DFT results

* La3RuSb (Pm-3m): SCAN cell volume per atom 32 A^3/atom
* TlPuTe2 (R-3m): r2SCAN+rVV10 μ_0M_s 0.41 T
* La2ScAl (P21/m): r²SCAN imaginary part of the dielectric constant due to interband transitions at 3 eV 13, imaginary part of the dielectric constant due to interband transitions at 5 eV 4.6
* R-3m B6O(10-11)/Pnnm RuAs2(010) interface: r2SCAN+rVV10 W_sep 2.75 J m⁻², d_min (film–substrate) 1.87 angstrom, interfacial dipole shift 0.947 eV
* RuAsP (P2/m): r2SCAN+rVV10 formation energy from the elements -0.5 eV/atom
* Ta2ZrN (P4/nmm, #129): the bands' velocities (r2SCAN, with PBEsol's spin-orbit correction) Drude plasma energy at the r2SCAN level, with any correction for the spin-orbit interaction 4.22 eV
* IrGd2O6 (P212121, #19): r²SCAN formation energy from the elements -2.5 eV/atom
* AlK3S3 (C2/m, #12): HSE calculated lowest direct bandgap 4.13 eV, calculated E_g^SOC 4.03 eV
* film of amorphous Ca0.6Si0.4O1.4 on Si: r²SCAN (remark: a learned potential made the glass; this method failed its lab check) mass density of the insulator 2.735 g/cm3, optical dielectric constant of the insulator 2.666
* TaAlBa2O6 (P4/mmm, #123): GGA-PBEsol (remark: doubtful) average ε_∞ 4.985, orientationally averaged refractive index in the long-wavelength limit 2.233
* Co8YCaBa2O14 (P1, #1): r2SCAN+U VB1–VB2 splitting in the spin channel of the VBM 0.02 eV
* Nb3Mo (Fm-3m), neutral Mo vacancy, 32-atom cell, Mo-rich: HSE (remark: doubtful: it includes the strain energy of another functional's geometry) defect formation enthalpy ΔH_f 3.7 eV
* RuZrSc (Ima2, #46): r²SCAN Zr–Ru nearest-neighbor distance 2.71 angstrom, Sc–Ru nearest-neighbor distance 2.75 angstrom
* La(SO4)Br (C2/m): r2SCAN shifted to the HSE06 gap RI (long-wavelength limit) 1.76, ε_∞ 3.10, n(589 nm) 1.79, static electronic birefringence 0.124, birefringence at 589 nm 0.136, Abbe number 45
* B-type Sm2O3: r²SCAN avg. on-site spring constant k of Sm 236 N/m, avg. on-site spring constant k of O 151 N/m
* AuLa6As5 (C2/m, #12): r2SCAN+rVV10 absorptive part ε_2 of the interband dielectric function averaged from 800 to 2500 nm 9.8
* Ag2CdGeTe2Se2 (C2), Sr on Ag's site, in the growth that favours it most: r2SCAN+rVV10 with HSE06 band edges defect formation energy ΔH_D,q (q = +1, E_F = E_V) 1.01 eV, defect formation energy ΔH_D,q (q = 0, E_F = E_V) 1.79 eV, defect formation energy ΔH_D,q (q = -1, E_F = E_V) 2.99 eV
* C3H12Li2N6O7S (C2/c, #15): r2SCAN+rVV10 formation energy from the elements -0.9 eV/atom
* Al5CuFe4 (P4/mmm, #123): r²SCAN magnetic moment per atom 0.0 Bohr magnetons per atom
* SnNiTi10Sb4 (C2, #5), neutral vacancy on the Ti sublattice (V_Ti) (6-fold site), 32-atom cell, from the pure elements: PET-OMat-S (machine-learned potential) defect formation enthalpy ΔH_f 1.4 eV
* Ga3CoTi2 (P63/mmc, #194): r2SCAN + spin-orbit coupling titanium orbital moment m_orb for S ∥ c -0.001 μ_B, cobalt orbital moment m_orb for S ∥ c 0.052 μ_B, orbital contribution to the Ti magnetic moment with spins oriented along the a axis -0.007 μ_B, orbital contribution to the Co magnetic moment with spins oriented along the a axis 0.047 μ_B
* C13H16AgBrN2 (P-1, #2): r2SCAN+rVV10 shifted to the HSE06 gap n(589 nm) at 22° from the b axis 1.69, 589 nm refractive index along an indicatrix axis inclined at 45° to a 1.82, refractive index at 589 nm at 40° to the c axis 1.87
* Fm-3m NiSi2(111)/F-43m BAs(110) interface: r2SCAN+rVV10 d_min (film–substrate) 2.01 angstrom, interfacial dipole shift -0.353 eV
* (001)-oriented GaIrY surface (Pnma, #62), 11.5 Å film: LDA work function φ 2.8 eV